Calculated properties

Q: What does r²SCAN+rVV10 give for AgGaI2Br2 (space group P1)?
A: The formation enthalpy is -0.62 eV per atom.

Task: estimate the r²SCAN+U result for La2Np2O9 (space group P-1).
Answer: number of electrons in occupied 5d states per La atom 1.0, lanthanum 5d band centre (filled states only, valence band top at zero) -2.55 eV, number of electrons in occupied 4f states per La atom 0.2, lanthanum 4f band centre (filled states only, valence band top at zero) -1.56 eV, number of electrons in occupied 6d states per Np atom 1.6 and neptunium 6d band centre (filled states only, valence band top at zero) -3.23 eV

Task: estimate the r2SCAN result for Ag₂BiSbS₄ (space group Imma).
Answer: effective hole mass along the crystallographic c axis 0.22 m₀, hole effective mass along the b axis 0.77 m₀ and hole effective mass along the a axis 0.98 m₀

Task: estimate the r2SCAN result for the Pd₅Ni (110) surface (space group P4/mmm) (7.7-Å-thick slab).
Answer: magnetization M 0.43 μ_B/atom

Q: What does HSE06 give for C₁₂H₁₄O₇ (space group P2₁)?
A: The calculated minimum direct band gap is 5.38 eV and the calculated fundamental gap including spin–orbit effects is 5.38 eV.

Task: estimate the HSE06 result for MnRh₂Al (space group P4/mmm).
Answer: formation enthalpy -0.99 eV per atom

Task: estimate the r2SCAN result for Au₃Zn₇ (space group C2/m).
Answer: stiffness matrix element C46 7.9 GPa

Task: estimate the r2SCAN result for the (010) surface of Sc7HfV7O28(CO4) (space group Cm).
Answer: surface energy per unit area 1.36 J/m^2

Task: estimate the revTPSS result for Se (space group R3̄m) (under 1.5 GPa pressure).
Answer: n(193 nm) 1.755 and absorption index k at 193 nm 1.059
When Se (amorphous, glassy) at ambient pressure is measured, the refractive index is 2.94 (at 400 nm).

Task: estimate the r²SCAN+rVV10 result for Ba₄As₂I (space group R3̄m).
Answer: spin contribution to the total magnetic moment with SOC 0.76 μB per formula unit

Q: What does r2SCAN give for Ti₄PtN₂ (space group Cmcm)?
A: The real part of the dielectric function at 633 nm is -2.2 and the absorptive part ε2 of the complex permittivity for 633 nm light is 20.

Q: What does r2SCAN give for Ba4AgTi3O12 (space group Im-3m)?
A: The magnetization M is 0.00 μ_B/atom.